Task: estimate the r²SCAN result for ZrHfSi (space group Fmmm, #69).
Answer: imaginary part of the interband dielectric function at 3 eV 16 and imaginary part of the interband dielectric function at 5 eV 8.2

Task: estimate the r²SCAN result for Au2Pd8Te (space group C2/m, #12).
Answer: imaginary part of the interband dielectric function at 3 eV 10 and imaginary part of the interband dielectric function at 5 eV 5.6

Task: estimate the r²SCAN result for Nb5ZrC5 (space group C2/m, #12).
Answer: imaginary part of the interband dielectric function at 3 eV 13 and imaginary part of the interband dielectric function at 5 eV 12

Q: What does r²SCAN give for FePt2Cu (space group I4/mmm)?
A: The imaginary part of the interband dielectric function at 0.5 eV is 15, the imaginary part of the interband dielectric function at 0.75 eV is 15, the imaginary part of the interband dielectric function at 1 eV is 28, the imaginary part of the interband dielectric function at 1.25 eV is 29, the imaginary part of the interband dielectric function at 1.5 eV is 27 and the imaginary part of the interband dielectric function at 2 eV is 34.